First-principles data

Sc2Co3Ni [P63/mmc] by DFT (r2SCAN) -> ΔE_f -0.3 eV atom⁻¹